DFT results

tetragonal CdZn4Te5 (space group I-4, No. 82) by r²SCANh → net magnetic moment 0.00 μB/formula unit
cubic La4S3 (space group I-43d, No. 220) by DFT (r2SCAN) → total magnetic moment 0.00 μB/formula unit
KTl2OsCl8 (space group P2/m) by r²SCAN+rVV10 → net moment per formula unit 0.00 μB
ZnPdRh2O6 (space group Cmmm) by DFT (r2SCAN) → total spin moment per formula unit 1.67 μB
triclinic Cu2VO3 (space group P-1, No. 2) by r²SCAN+U → magnetic moment 0.00 μB/formula unit
cubic Sr3PbO4 (space group Pm-3m, No. 221) by r²SCAN+rVV10 → net moment per formula unit 0.00 μB
cubic Ba2ZrRuO6 (space group Fm-3m, No. 225) by DFT (PBE) → magnetic moment 2.0 μB per formula unit
hexagonal Ta3C2N (space group P6_3/mmc, No. 194) by DFT (PBE) → total magnetic moment 0.00 μB/formula unit